Within r2SCAN+rVV10 with HSE06 band edges, a P_Si center in SiSeS (Cmmm) is found to have an E_ZPL (hole capture, initial charge 0) of 1.56 eV, a d_FC (hole capture, initial charge state 0) of 0.89 eV, an average phonon energy ⟨ħω⟩ for hole trapping at a defect of charge 0 of 26 meV, a lower bound on the Huang–Rhys factor S for hole capture in charge state 0 of 33.9, a classical energy barrier for hole capture by multiphonon emission at charge 0 of 0.13 eV and a luminescence peak if a centre of charge 0 captures a hole radiatively of 0.67 eV. CuAlSSe (I2_12_12_1) ((010)-plane biaxial strain: +3%, cell clamped out of plane) was studied in r²SCAN (remark: doubtful: two programs disagree under PBEsol), where its strain energy equals 17.78 meV/atom. Al2Ga2N3P (Cm) was studied in r2SCAN+D3(BJ)-ATM, where its hole effective mass (harmonic mean over directions) equals 0.364 m0 and its formation energy referenced to the Cm phases of Ga4N3P and Al4N3P equals -30.99 meV/atom. TaWS2Se2 (R3m) was studied in r2SCAN+D3(BJ) (remark: doubtful: the average over energy may be far from the value at the Fermi level itself, and can even change the other way), where its density of states N(E) averaged over approximately E_F ± 0.4 eV equals 0.348 states/eV per atom.